Computed values

compound  system  theory  calculated energy gap [eV]
CaC₂-I  +3% [110] uniaxial strain  PBE0@PBE  3.47